Calculated properties

compound  space group  theory  result
CdHg3Se4  I-42m  r2SCAN  unit cell volume 470.0 Å³; number of atoms in the cell 16
Tl<sub>3</sub>(CO<sub>3</sub>)F  P6<sub>3</sub>/m, #176  r2SCAN  cell volume (Z = 2) 294.1 Å³